| Compound | Symmetry | Functional | Remark | Enthalpy of formation [eV atom⁻¹] |
|---|---|---|---|---|
| LaSrZn2Sn2 | P-3m1 | vdW-DF3-opt2 | doubtful: it includes the strain energy of another functional's geometry | -0.64 |
| SrCdCr2O8 | I-4m2 | r2SCAN | - | -2.08 |